Simulation summary

Within HSE06 hybrid DFT, In5AlP3As3 [No. 156] is found to have a cell volume V (12 atoms) of 313.2 Å³.